DFT-PBEsol gives the (010) ordered Sn0.25Si0.75 surface (space group Fmm2) (19.2 Å film, hydrogen-capped) a theoretical smallest direct gap of 0.425 eV. VASP (PBEsol) predicts that diamond (C), doped with 10^18.4 cm⁻³ B, grown at 1700 °C has a log10 of the holes per cm³ of 17.09 and a supersaturation of -1.54 eV. DFT-r2SCAN predicts that Sc2ZrAs (space group I-4) has a root-mean-square Fermi velocity of 1.50 10⁵ m/s. DFT (LDA) gives Rb3VO8 (space group I-42m) a mean electron effective mass of 2.74 electron masses. DFT-r2SCAN predicts that LaIrP (space group I41md) has a volume of 20.7 Å³ per atom. PBE+D3(BJ) gives a two-dimensional crystal of gamma-gallium monoselenide (space group R3m) (1 layer) a cleavage energy of 0.30 J/m². PBEsol+DMFT at 600 K with a fixed double counting predicts that MnRuAs (space group P-62m) has a magnetic ions' share of the states at the poorer edge of the gap by DMFT, taken as 0 if there is no gap or a wide band sets it of 0.0 % and a mean lasting moment of the Mn atoms by DMFT of 3.6 μB. PET-OMat-S (machine-learned potential) predicts that NiCuGa (space group P3m1) has a lowest optical phonon at the zone centre (negative if imaginary) of 99.69 cm⁻¹. DFT-PBEsol gives rock-salt hafnium(III) nitride (space group Fm-3m) (+2.4% biaxial strain in the (110) plane) a density of 13.60 g/cm³, a mean distance to the nearest neighbour of 2.259 Å, a shortest distance from Hf to its first shell of neighbours of 2.259 Å, a longest distance from Hf to its first shell of neighbours of 2.305 Å and a strain normal to the (110) plane of -1.672 %. Experiment gives unstrained HfN (Fm-3m) a density of 13840 kg/m³. r2SCAN+rVV10 gives FeVF6 (space group P2/c) a volume of 11.9 Å³ per atom. G0W0 with spin-orbit coupling gives NaSbP2S6 (space group P21) a theoretical band gap of 3.41 eV. r2SCAN+rVV10 predicts that caesium tetrafluoroargentate(III) (space group I4/mcm) has a net magnetic moment of 0.00 μB per atom.